Computed values

With HSE06, we obtain for Li2OsBr6 (P-31m) a calculated bandgap energy of 1.4 eV.

Calculations on ZrPt2S3Se3 (P3m1) with HSE06+D3(BJ) (remark: doubtful: the gap is so narrow that the bands may be crossed or inverted) yield a calculated bandgap energy of 0.1 eV.

As measured, unstrained In2Te3 (F-43m) has a band gap of 1.0 eV (298 K). Calculations on Bi2Te3-type indium(III) telluride (R-3m) (ε_[0001] = +2.4%, uniaxial) with HSE06+D3(BJ) yield a calculated bandgap energy of 0.0 eV.

With HSE06, we obtain for Sr2YNi2GaO7 (Ima2) a calculated bandgap energy of 2.6 eV.

Calculations on Tl4BaTe3 (I4/mcm) with HSE06 yield a calculated bandgap energy of 0.7 eV.

With HSE06, we obtain for Sc2SiO4(CO3) (P-1) a calculated bandgap energy of 5.8 eV.

Calculations on LiIn2Al3S8 (R3m) with G0W0 with spin-orbit coupling yield a calculated bandgap energy of 2.6 eV.

With r²SCAN, we obtain for BaBiSbO6 (P-31c) a calculated bandgap energy of 2.4 eV.